First-principles data

| Compound | Space group | Case | Functional | Result | expt. |
|---|---|---|---|---|---|
| AgGeSi$_2$Sr$_2$ | Fmmm | neutral germanium-on-silicon antisite (GeSi), 24-atom supercell | rMS-RPBEl | density of states within about 0.4 eV of the Fermi level 0.209 states/eV per atom | - |
| sodium aluminum hydroxycarbonate | Imma | - | r2SCAN shifted to the HSE06 gap | onset of direct absorption at 1 per μm 7.84 eV; calculated onset above band gap 0.78 eV; onset of direct absorption at 10 per μm 8.04 eV; direct absorption at 589 nm 0.00 per μm; efficiency of an ideal solar cell 0.5 μm thick by direct absorption 0.0 % | - |
| GeNi$_3$ | P6$_3$/mmc | uniaxial ε_[1$\bar{1}$00] = +2.4%, ε$_⊥$ = 0 | GGA-PBEsol | lowest optical phonon at the zone centre (negative if imaginary) 30.91 cm⁻¹ | - |
| Cs$_4$H$_{10}$Mg$_3$ | Cmce | electrons as charge carriers | r2SCAN + spin-orbit coupling | highest power factor over relaxation time (with a coefficient of at least 100 microvolt per K, 300 K) 6.7 ×10¹⁰ W/(m K² s) | - |
| Ag3O | P-31m | electrons | HSE06 + spin-orbit coupling | Seebeck coefficient at 600 K (doping 1e+18 per cm³) -97 μV/K; Seebeck coefficient at 600 K (doping 1e+19 per cm³) -104 μV/K; Seebeck coefficient at 600 K (doping 1e+20 per cm³) -122 μV/K; Seebeck coefficient at 600 K (doping 1e+21 per cm³) -33 μV/K | - |
| tetragonal tungstic oxide | P4/ncc | [110] axis strained uniaxially by -1.5% | DSH | calculated band gap 3.1 eV | unstrained WO3 (monoclinic, P21/c): band gap 2.8 eV |
| Be$_4$C$_6$K$_6$O$_{19}$ | R$\bar{3}$ | - | r²SCAN | formation energy -2.1 eV/atom | - |
| KHC$_4$O$_4$Cl$_2$ | P1 | - | r2SCAN shifted to the HSE06 gap | refractive index at long wavelengths 1.70; electronic permittivity 2.89; refractive index at 589 nm 1.73; birefringence at long wavelengths 0.247; birefringence at 589 nm 0.287; Abbe number 28 | - |